According to r²SCAN, LaAg9Zn3 in C2/m has a reflectance at 450 nm of 64 %, a reflectance at 550 nm of 72 %, a reflectance at 633 nm of 77 % and a reflectance at 650 nm of 77 %.
At the r²SCAN level, intermetallic ScTiCu4Al2 in I41/amd shows a reflectance at 450 nm of 39 %, a reflectance at 550 nm of 42 %, a reflectance at 633 nm of 48 % and a reflectance at 650 nm of 50 %.
According to r²SCAN, intermetallic Hf2Zn3Al in Pmm2 has a reflectance at 450 nm of 44 %, a reflectance at 550 nm of 47 %, a reflectance at 633 nm of 50 % and a reflectance at 650 nm of 50 %.
According to r²SCAN, intermetallic SmCu4Ag in F-43m has a reflectance at 450 nm of 50 %, a reflectance at 550 nm of 59 %, a reflectance at 633 nm of 59 % and a reflectance at 650 nm of 59 %.
According to r²SCAN, Pt7MgSb2P2 in I4/mmm has a reflectance at 450 nm of 62 %, a reflectance at 550 nm of 63 %, a reflectance at 633 nm of 58 % and a reflectance at 650 nm of 56 %.
According to r²SCAN, calcium hafnium arsenide (CaHfAs2) in R-3m has a reflectance at 450 nm of 29 %, a reflectance at 550 nm of 48 %, a reflectance at 633 nm of 46 % and a reflectance at 650 nm of 46 %.
According to r²SCAN, barium zinc indium germanide (BaZnIn2Ge) in Imm2 has a reflectance at 450 nm of 59 %, a reflectance at 550 nm of 60 %, a reflectance at 633 nm of 55 % and a reflectance at 650 nm of 55 %.
At the r²SCAN level, intermetallic Sr2Mg2Ga in C2/c shows a reflectance at 450 nm of 60 %, a reflectance at 550 nm of 63 %, a reflectance at 633 nm of 63 % and a reflectance at 650 nm of 64 %.
At the r²SCAN level, intermetallic TaPd2Cu in Pmmn shows a reflectance at 450 nm of 53 %, a reflectance at 550 nm of 54 %, a reflectance at 633 nm of 55 % and a reflectance at 650 nm of 55 %.
According to r²SCAN, intermetallic Ta2WMo8 in C2/m has a reflectance at 450 nm of 59 %, a reflectance at 550 nm of 58 %, a reflectance at 633 nm of 60 % and a reflectance at 650 nm of 61 %.
According to r²SCAN, Y2Pt3Ge in R-3m has a reflectance at 450 nm of 51 %, a reflectance at 550 nm of 55 %, a reflectance at 633 nm of 59 % and a reflectance at 650 nm of 60 %.
At the r²SCAN level, intermetallic CaZn5 in Pnma shows a reflectance at 450 nm of 63 %, a reflectance at 550 nm of 61 %, a reflectance at 633 nm of 61 % and a reflectance at 650 nm of 60 %.
At the r²SCAN level, intermetallic HfAu2Zn in Fm-3m shows a reflectance at 450 nm of 45 %, a reflectance at 550 nm of 52 %, a reflectance at 633 nm of 46 % and a reflectance at 650 nm of 51 %.
At the r²SCAN level, vanadium technetium silicide (V5TcSi2) in P-4m2 shows a reflectance at 450 nm of 59 %, a reflectance at 550 nm of 60 %, a reflectance at 633 nm of 59 % and a reflectance at 650 nm of 59 %.
At the r²SCAN level, intermetallic ScPd8Sn2 in Immm shows a reflectance at 450 nm of 56 %, a reflectance at 550 nm of 54 %, a reflectance at 633 nm of 58 % and a reflectance at 650 nm of 59 %.
According to r²SCAN, Y3AuAl3Sn2 in P-62m has a reflectance at 450 nm of 52 %, a reflectance at 550 nm of 53 %, a reflectance at 633 nm of 52 % and a reflectance at 650 nm of 52 %.
According to r²SCAN, lanthanum yttrium zirconium oxide (LaY2ZrO) in P4/mmm has a reflectance at 450 nm of 56 %, a reflectance at 550 nm of 62 %, a reflectance at 633 nm of 61 % and a reflectance at 650 nm of 62 %.
According to r²SCAN, La5Ge3C in P63/mcm has a reflectance at 450 nm of 45 %, a reflectance at 550 nm of 46 %, a reflectance at 633 nm of 44 % and a reflectance at 650 nm of 43 %.
At the r²SCAN level, Zr8O3N2 in C2/m shows a reflectance at 450 nm of 45 %, a reflectance at 550 nm of 46 %, a reflectance at 633 nm of 47 % and a reflectance at 650 nm of 47 %.
According to r²SCAN, Cr2CeSi2C in P4/mmm has a reflectance at 450 nm of 45 %, a reflectance at 550 nm of 44 %, a reflectance at 633 nm of 48 % and a reflectance at 650 nm of 48 %.
According to r²SCAN, intermetallic MgZrSn in P4/nmm has a reflectance at 450 nm of 48 %, a reflectance at 550 nm of 51 %, a reflectance at 633 nm of 52 % and a reflectance at 650 nm of 51 %.
At the r²SCAN level, BaRh2Ge2 in Fddd shows a reflectance at 450 nm of 38 %, a reflectance at 550 nm of 38 %, a reflectance at 633 nm of 42 % and a reflectance at 650 nm of 42 %.
According to r2SCAN+rVV10, C10H8Br4Cu2S8 in P21/c has a reflectance at 450 nm of 17 %, a reflectance at 550 nm of 14 %, a reflectance at 633 nm of 11 % and a reflectance at 650 nm of 10 %.
At the r²SCAN level, scandium selenide (Sc2Se) in P-3m1 shows a reflectance at 450 nm of 34 %, a reflectance at 550 nm of 38 %, a reflectance at 633 nm of 40 % and a reflectance at 650 nm of 40 %.